We ran r2SCAN+rVV10 on Fm-3m CdF2(111) on P63/mmc MoSe2(0001) and found that its interface separation energy is 0.345 J m-2, its minimum atom–atom distance between film and substrate is 2.95 Å and its interface dipole potential step ΔV is 0.400 eV.
When the (10-10) surface of MgYAu2 (space group P63/mmc) (8.0 Å film) is calculated with r²SCAN, the average nearest-neighbor distance ⟨dNN⟩ is 2.777 Å, the slab thickness between the outermost nuclei is 6.501 Å and the minimum atomic pair distance r_min is 2.679 Å.
We ran r²SCAN on YbCl2 (space group Pbca, orthorhombic) and found that its √⟨u²⟩ per Cartesian component for Yb at 298 K is 0.112 Å and its √⟨u²⟩ per Cartesian component for Cl at 298 K is 0.125 Å.
When TaNb2S6H3 (space group Cm, monoclinic) is calculated with r2SCAN+D3(BJ), the ⟨dNN⟩ (S site, 6-fold coordination) is 2.517 Å.
We ran TASK on the neutral point defect V_Sb (site 4 of 5) in Al7As2Sb5 (space group P1, triclinic) (42 atoms per supercell) (remark: doubtful: the moment doesn't fit the electron count, so bands are partly filled on this k-mesh) and found that its total magnetic moment per cell is 0.778 μ_B and its largest atomic spin magnetic moment is 0.065 μ_B.
When Cu3AgZn2Si2Te8 (space group C2, monoclinic) is calculated with GGA-PBEsol, the median ħω of optical transitions is 3.032 eV.
When YPt (space group Pm-3m, cubic) is calculated with WC, the volume per atom is 21 Å³ per atom.
When GdFe3(BO3)4 (space group P3121, trigonal) is calculated with r2SCAN+U, the net magnetic moment μ is 0.0 μ_B/atom.
When LaSc2Ag (space group P4mm) is calculated with r²SCAN, the bulk modulus B0 is 53 GPa.
We ran MACE-MPA-0 (machine-learned potential) on Na2ScPS4 (space group P2/m, monoclinic) and found that its volume per atom is 20 Å³ per atom.
We ran r2SCAN+U on Tl2CuNp3O12 (space group P-1) and found that its m(Cu) is 0.69 μ_B.
When chalcopyrite ZnSnSb2 (ε_biax = -0.75% in the (110) plane) is calculated with optB88-vdW, the volume per atom is 32 Å³ per atom.